Simulation summary

[r2SCAN] Sr-Pt-Al compound Sr₂Pt₄Al₅ (Fmmm): colour CIELAB (L*) = 79, colour CIELAB (a*) = 0.00, colour CIELAB (b*) = 0.00, colour CIELAB (C*) = 0.00
[r2SCAN] YbFe₂P₂ (ytterbium iron phosphide) (I4/mmm): colour CIELAB (L*) = 73, colour CIELAB (a*) = 0.00, colour CIELAB (b*) = 3, colour CIELAB (C*) = 3